## C54 TiSi2 in Fddd, -1.5% uniaxial strain along [010]
GGA-PBEsol results
electron-phonon coupling constant λ: 0.263
mean free path l_e of conduction electrons at 300 K: 12.83 nm

## NaCl-type ScP, at 4 GPa
r²SCAN results
electron-phonon coupling constant λ: 0.101
mean free path l_e of conduction electrons at 300 K: 36.45 nm